Compound & Symmetry & Theory & Result \\
\hline
CdHgZn$_{2}$S$_{4}$ & P$\bar{4}$2m & SOGGA & unit cell volume 174.0 Å³; number of formula units Z 1 \\
W & Cccm & DFT (LDA) & unit cell volume 188.8 Å³; number of atoms in the cell 12 \\
IrAl5As4Te2 & P42/mmc & DFT (r2SCAN) & unit cell volume 583.9 Å³; number of formula units Z 2 \\
Mn2SiO4 & Pnma & r2SCAN+U & unit cell volume (Z = 4) 325.6 Å³ \\
K$_{2}$HgSeTe & P2$_{1}$/m & DFT (r2SCAN) & unit cell volume (10 atoms) 377.8 Å³ \\
YNi3Si3 & I4/mmm & DFT (r2SCAN) & unit cell volume (28 atoms) 379.7 Å³ \\
MgC$_{2}$ (magnesium dicarbide) & P4$_{2}$/mnm & PET-OMAD-S (machine-learned potential) & unit cell volume 75.89 Å³; number of atoms in the cell 6; volume per atom 12.65 Å³ \\
PtCo2Ge4 & R-3m & DFT (r2SCAN) & unit cell volume (hexagonal axes) 312.6 Å³; number of atoms in the cell 21 \\
Ge$_{3}$Si$_{7}$ & Imm2 & DFT (PBEsol) & unit cell volume 415.5 Å³; number of atoms in the cell 20 \\
Sn$_{2}$Cd$_{3}$STe$_{4}$ & R3m & DFT (r2SCAN) & unit cell volume (hexagonal axes) 1068 Å³; number of formula units Z 3 \\
MnSe (manganese monoselenide) & I$\bar{4}$m2 & DFT (PBEsol) & unit cell volume 92.11 Å³; number of formula units Z 2 \\
CaNiIn$_{2}$ & Cmcm & r2SCAN+rVV10 & unit cell volume (16 atoms) 335.5 Å³ \\
CdZn$_{4}$S$_{5}$ & I$\bar{4}$ & DFT (r2SCAN) & unit cell volume 412.0 Å³; number of atoms in the cell 20 \\
WFe$_{2}$Ni & I$\bar{4}$m2 & DFT (r2SCAN) & unit cell volume 96.66 Å³; number of formula units Z 2 \\
CaCoNiGe$_{2}$ & I$\bar{4}$m2 & DFT (PBEsol) & unit cell volume (10 atoms) 158.9 Å³; volume per atom 15.89 Å³ \\
IrCu$_{2}$Ni & P3m1 & DFT (PBE) & unit cell volume 101.4 Å³; number of atoms in the cell 8; volume per atom 12.67 Å³ \\